DFT results

ScGaTe3 in Cmc2_1 was studied in derived from AMSET without the carriers' screening of phonons (r²SCAN's bands fitted to HSE06's, with spin-orbit coupling), and from the phonons' Boltzmann equation (r²SCAN+rVV10), where its ZT_max (n-type, T = 900 K, κph scaled from 300 K) equals 1.12.